| crystal | space group | functional | remark | result |
|---|---|---|---|---|
| Al2MoO5 | C2/m, monoclinic | r²SCAN | - | unit cell volume 1046 Å³; number of formula units Z 12 |
| HfPt2Sr | Cmmm, orthorhombic | r²SCAN | - | unit-cell volume 171.3 Å³; number of formula units Z 2 |
| MgPtPdAl | F-43m | HSE06 | - | cell volume (Z = 4) 237.4 Å³ |
| ilmenite sodium niobate | - | r2SCAN+rVV10 | - | volume of the conventional unit cell (hexagonal axes) 378.3 Å³; number of formula units Z 6; volume per atom 12.61 Å³ |
| Ba2OsInO6 | Fm-3m | MACE-MPA-0 (machine-learned potential) | not the ground state | unit-cell volume (Z = 4) 582.0 Å³ |
| zinkosite (zinc sulfate) | - | MACE-MPA-0 (machine-learned potential) | - | unit cell volume (24 atoms) 290.9 Å³ |
| zincblende aluminum antimonide | - | PET-OMat-S+D3(BJ) (machine-learned potential) | - | unit-cell volume 233.1 Å³; number of formula units Z 4; volume per atom 29.13 Å³ |
| Be4Cu4NiTl | P4/nmm, tetragonal | r²SCAN | - | cell volume V 236.4 Å³; number of formula units Z 2 |
| 4H-zinc sulfide | - | GGA-PBEsol | - | volume of the conventional unit cell (Z = 4) 153.9 Å³ |
| F6FeV | R-3, rhombohedral | HSE06 | - | volume of the conventional unit cell (hexagonal axes, Z = 3) 322.5 Å³; volume per atom 13.44 Å³ |
| Mg2NiO2S2 | Cmmm, orthorhombic | r²SCAN | - | unit cell volume 184.5 Å³; number of atoms in the cell 14 |
| CeCoGe3 | I4mm, tetragonal | PET-OMat-S (machine-learned potential) | - | volume of the unit cell 182.4 Å³; number of formula units Z 2 |